HfVInC [P-6m2] | r2SCAN | V$_{zz}$ at the Hf nucleus 14.9 ×10²¹ V/m² | asymmetry parameter of the electric field gradient at Hf 0.00 | size of the Hf NMR quadrupolar coupling C$_{Q}$ 1217 MHz | highest zero-field quadrupole resonance frequency of the Hf nuclei 261 MHz | V$_{zz}$ at the V nucleus 0.20 ×10²¹ V/m² | asymmetry parameter of the electric field gradient at V 0.00
Ba(AsF$_{6}$)$_{2}$ [P$\bar{1}$, no. 2] | r2SCAN+rVV10 | V$_{zz}$ at the Ba nucleus -1.14 ×10²¹ V/m² | asymmetry parameter of the electric field gradient at Ba 0.95 | size of the Ba NMR quadrupolar coupling C$_{Q}$ 6.52 MHz | highest zero-field quadrupole resonance frequency of the Ba nuclei 3.72 MHz | V$_{zz}$ at the As nucleus -1.85 ×10²¹ V/m² | asymmetry parameter of the electric field gradient at As 0.69
WMo2O6 [P42/mnm] | r2SCAN+U | V$_{zz}$ at the W nucleus 8.45 ×10²¹ V/m² | asymmetry parameter of the electric field gradient at W 0.56 | V$_{zz}$ at the Mo nucleus -2.17 ×10²¹ V/m² | asymmetry parameter of the electric field gradient at Mo 0.74 | size of the Mo NMR quadrupolar coupling C$_{Q}$ 1.16 MHz | highest zero-field quadrupole resonance frequency of the Mo nuclei 0.319 MHz
CaPb2US6 (calcium lead uranium sulfide) [P21/c, #14] | r2SCAN+rVV10 | V$_{zz}$ at the U nucleus 2.94 ×10²¹ V/m² | asymmetry parameter of the electric field gradient at U 0.95
C$_{12}$H$_{38}$CuN$_{16}$O$_{12}$ [P$\bar{1}$, no. 2] | r2SCAN+rVV10 | V$_{zz}$ at the Cu nucleus -1.76 ×10²¹ V/m² | asymmetry parameter of the electric field gradient at Cu 0.13 | size of the Cu NMR quadrupolar coupling C$_{Q}$ 9.38 MHz | highest zero-field quadrupole resonance frequency of the Cu nuclei 4.70 MHz
Sr$_{2}$RuPtIn$_{4}$ intermetallic [Amm2, no. 38] | r2SCAN | V$_{zz}$ at the Ru nucleus -5.26 ×10²¹ V/m² | size of the Ru NMR quadrupolar coupling C$_{Q}$ 58.5 MHz | highest zero-field quadrupole resonance frequency of the Ru nuclei 16.8 MHz
orthorhombic-I HfO$_{2}$ [Pbca, no. 61] | r2SCAN | V$_{zz}$ at the Hf nucleus 11.9 ×10²¹ V/m² | asymmetry parameter of the electric field gradient at Hf 0.18 | size of the Hf NMR quadrupolar coupling C$_{Q}$ 970 MHz | highest zero-field quadrupole resonance frequency of the Hf nuclei 207 MHz
AcBi$_{3}$S$_{6}$ (actinium bismuth sulfide) [P2$_{1}$/m, no. 11] | r2SCAN+rVV10 | V$_{zz}$ at the Ac nucleus -12.6 ×10²¹ V/m² | asymmetry parameter of the electric field gradient at Ac 0.27
Ba3BiAs [Cmmm] | r2SCAN+rVV10 | V$_{zz}$ at the As nucleus -3.75 ×10²¹ V/m² | asymmetry parameter of the electric field gradient at As 0.23 | size of the As NMR quadrupolar coupling C$_{Q}$ 28.2 MHz | highest zero-field quadrupole resonance frequency of the As nuclei 14.2 MHz
PbCuOsO5 [C2/c] | r2SCAN+U | V$_{zz}$ at the Pb nucleus 19.6 ×10²¹ V/m² | V$_{zz}$ at the Cu nucleus -3.27 ×10²¹ V/m² | asymmetry parameter of the electric field gradient at Cu 0.52 | size of the Cu NMR quadrupolar coupling C$_{Q}$ 17.4 MHz | highest zero-field quadrupole resonance frequency of the Cu nuclei 9.08 MHz
Hf$_{6}$CrAl$_{2}$ intermetallic [P$\bar{6}$2m, no. 189] | r2SCAN | V$_{zz}$ at the Cr nucleus 4.96 ×10²¹ V/m² | asymmetry parameter of the electric field gradient at Cr 0.07 | size of the Cr NMR quadrupolar coupling C$_{Q}$ 18.0 MHz | highest zero-field quadrupole resonance frequency of the Cr nuclei 9.01 MHz | V$_{zz}$ at the Al nucleus 3.15 ×10²¹ V/m² | asymmetry parameter of the electric field gradient at Al 0.01
Y$_{12}$Co$_{6}$Ge (yttrium cobalt germanide) [Im$\bar{3}$, no. 204] | r2SCAN | V$_{zz}$ at the Y nucleus -5.10 ×10²¹ V/m² | asymmetry parameter of the electric field gradient at Y 0.16 | V$_{zz}$ at the Co nucleus 6.21 ×10²¹ V/m² | asymmetry parameter of the electric field gradient at Co 0.80 | size of the Co NMR quadrupolar coupling C$_{Q}$ 63.0 MHz | highest zero-field quadrupole resonance frequency of the Co nuclei 12.6 MHz